Q: What does r²SCAN give for lithium calcium germanate (Li2CaGeO4) (I-42m, no. 121)?
A: The strongest Raman line is 732 cm-1, the strongest Raman line percent of area is 63, the strongest Raman line efficiency is 130 ×10⁻⁹ per cm per sr, the total Raman efficiency is 210 ×10⁻⁹ per cm per sr and the mean electronic permittivity is 3.12.

Q: What does r²SCAN+U give for Al4NiMgO8 (R3m, no. 160)?
A: The field gradient Vzz (Mg) is -0.197 ×10²¹ V/m², the field gradient's asymmetry (Mg) is 0.00, the quadrupole coupling size (Mg) is 0.946 MHz, the highest NQR line (Mg) is 0.284 MHz, the field gradient Vzz (Ni) is -0.031 ×10²¹ V/m² and the field gradient's asymmetry (Ni) is 0.00.

Q: What does r²SCAN give for Ra2NaO6Br (Fm-3m, no. 225) (biaxially strained by -1% in the (001) plane)?
A: The lowest optical phonon at the zone centre (negative if imaginary) is 93.40 cm⁻¹.

Task: estimate the rVV10 result for Zr3S2 (I4/mmm, no. 139).
Answer: density of states within about 0.4 eV of the Fermi level 0.544 states/eV per atom and highest zone-centre vibration of the computed cell 311.3 cm⁻¹

Task: estimate the r²SCAN result for Sn2Ni4Sr (I4/mcm, no. 140).
Answer: wavelength (dip in reflectance) 470 nm and reflectance (dip in reflectance) 37 %

Task: estimate the PET-OMat-S (machine-learned potential) result for MnSn2 (P4/mmm) (remark: not the ground state).
Answer: lowest optical phonon at the zone centre (negative if imaginary) 67.92 cm⁻¹

Q: What does r²SCAN+U give for UCd2F8 (I-42m, no. 121)?
A: The hole mass (in the ab plane) is 34 m_e and the hole mass (along c) is 46 m_e.

Q: What does PET-MAD-S 1.6 (machine-learned potential) give for SrAg2Se2 (P-3m1)?
A: The lowest optical phonon at the zone centre (negative if imaginary) is 53.26 cm⁻¹.

Q: What does r²SCAN+rVV10 give for a tetragonal CuAlSe2(103)/tetragonal CuInS2(103) junction, fit 4 (remark: not checked against measurements)?
A: The valence offset (film less substrate) is 0.04 eV and the conduction offset (film less substrate) is 1.21 eV.

Task: estimate the r²SCAN result for ZnRh2YCa (Imm2, no. 44).
Answer: mean phonon frequency (Ca) 182 cm-1, mean phonon frequency (Y) 118 cm-1, mean phonon frequency (Rh) 112 cm-1 and mean phonon frequency (Zn) 149 cm-1

Q: What does r²SCAN give for GdYO2(OH)2 (Pm)?
A: The energy of formation is -2.82 eV/atom.

Q: What does r²SCAN give for Bi8AuPd3 (R-3, no. 148)?
A: The shear modulus is 17 GPa and the Young's modulus is 47 GPa.